First-principles data

| Formula | Symmetry | Method | Result |
|---|---|---|---|
| tetragonal ScGaN₂ | P-4m2 | revPBE | cell volume (4 atoms) 54.47 Å³ |
| monoclinic La₄SnTe₂Se | P2/m | r2SCAN+rVV10 | cell volume V (Z = 1) 263.4 Å³ |
| orthorhombic In₃PAsSb | C222 | r²SCAN | volume of the unit cell (Z = 4) 711.2 Å³ |
| corundum-type vanadium(III) oxide | R-3c | MACE-MPA-0 (machine-learned potential) | volume of the conventional unit cell (hexagonal axes) 319.6 Å³; number of formula units Z 6 |
| BaPbPCl | Pmm2 | r2SCAN+rVV10 | conventional cell volume (4 atoms) 125.4 Å³ |
| tetragonal NaYN | P4/nmm | GGA-PBEsol | unit cell volume (Z = 6) 372.8 Å³; volume per atom 20.71 Å³ |
| TaNb2Cr2N5 | Imm2 | PET-OMat-S (machine-learned potential) | unit cell volume (20 atoms) 202.9 Å³ |
| L10 AuCu | - | MACE-MPA-0 (machine-learned potential) | cell volume V (2 atoms) 30.21 Å³; volume per atom 15.11 Å³ |